Simulation summary

Compound  Symmetry  Theory  Result
Hg2Zn5S7  I-4m2  GGA-PBEsol  volume of the unit cell (Z = 2) 583.0 Å³; volume per atom 20.82 Å³
cubic calcium metasilicate perovskite  Pm-3m, #221  MACE-MPA-0 (machine-learned potential)  conventional cell volume 46.75 Å³; number of atoms in the cell 5; volume per atom 9.351 Å³
RbVCl6  C2/m  vdW-DF-C09  cell volume V 431.1 Å³; number of atoms in the cell 16
cubic Cr2Al3 intermetallic  P4_132, #213  r²SCAN+rVV10  unit-cell volume (20 atoms) 268.8 Å³; volume per atom 13.44 Å³
orthorhombic Ni2AlBi intermetallic  Pmn2_1, #31  LDA  unit cell volume (8 atoms) 119.8 Å³; volume per atom 14.98 Å³
SrAuIn4  Cmcm  r²SCAN  unit cell volume (Z = 4) 615.1 Å³
triclinic Be2AlGaSi2N6  P1, #1  mBEEF  cell volume V 109.0 Å³; number of atoms in the cell 12
trigonal Mg2Y3Sn intermetallic  P-3m1, #164  HSE  cell volume (6 atoms) 159.1 Å³; volume per atom 26.51 Å³
CsKBrI  R3m  r²SCAN  cell volume V (hexagonal axes) 558.6 Å³; number of formula units Z 3
tetragonal Ag9Zn2Ga intermetallic  P4/mmm, #123  r²SCAN  volume of the unit cell 199.4 Å³; number of formula units Z 1
trigonal titanium tin telluride (TiSnTe4)  P3m1, #156  rVV10  unit cell volume 188.1 Å³; number of atoms in the cell 6
Zr3C2N  P-3m1  r²SCAN  cell volume 76.56 Å³; number of atoms in the cell 6
β-tin  I4_1/amd, #141  r²SCAN  cell volume V 110.3 Å³; number of atoms in the cell 4; volume per atom 27.57 Å³
orthorhombic In3BP3Sb  Amm2, #38  r²SCAN  volume of the unit cell (16 atoms) 380.2 Å³
Li2ZrGeO  P4/mmm  r²SCAN  volume of the conventional unit cell 67.35 Å³; number of formula units Z 1; volume per atom 13.47 Å³
Sr2AgO4  I4/mmm  r²SCAN+rVV10  volume of the conventional unit cell 200.3 Å³; number of atoms in the cell 14
trigonal hafnium tantalum tungsten sulfide (Hf2TaWS8)  P3m1, #156  r²SCAN+rVV10  unit-cell volume (12 atoms) 245.3 Å³
trigonal phosphoryl fluoride  P-3m1, #164  r²SCAN+rVV10  unit cell volume (Z = 2) 139.3 Å³
orthorhombic cesium palladium oxide (Cs2PdO2)  Cmc2_1, #36  GGA-PBEsol  conventional cell volume (Z = 4) 400.4 Å³; volume per atom 20.02 Å³
trigonal Ba14Ir3Au6 intermetallic  P3m1, #156  r²SCAN  volume of the unit cell 889.4 Å³; number of atoms in the cell 23
tetragonal indium rhodium silicide (InRh2Si)  P4/mmm, #123  r²SCAN  volume of the unit cell 58.44 Å³; number of atoms in the cell 4
tetragonal zirconium tantalum nitride (Zr2TaN3)  I4/mmm, #139  r²SCAN  conventional cell volume 138.5 Å³; number of atoms in the cell 12; volume per atom 11.54 Å³
Ti3B2N2  R-3m  r²SCAN  unit-cell volume (hexagonal axes) 190.5 Å³; number of formula units Z 3; volume per atom 9.070 Å³
hexagonal HfTi4Sn intermetallic  P6/mmm, #191  r²SCAN  unit-cell volume (Z = 1) 111.5 Å³